DFT results

According to r2SCAN meta-GGA, TiV2C2 (Immm) (remark: metallic, and in good metals electrons carry most of the heat) has an electronic thermal conductivity by Wiedemann Franz at 300 K of 43 W/(m K), a bulk over shear modulus of 1.43, a longitudinal sound speed of 8.88 km/s, a transverse sound speed of 5.34 km/s, a mean sound speed of 5.91 km/s, a Debye temperature of 790 K and a minimum lattice thermal conductivity of 2.2 W/(m K).
At the r2SCAN meta-GGA level, BaSrIrO4 (I4mm) shows a states at the Fermi level of 0.31 per eV per atom.